Task: estimate the r2SCAN+rVV10 result for Hf₆C₅ [C2/m].
Answer: bulk modulus B 213 GPa

Task: estimate the PET-OMat-S (machine-learned potential) result for SnAg₂STeSe [Cc].
Answer: bulk modulus B 40 GPa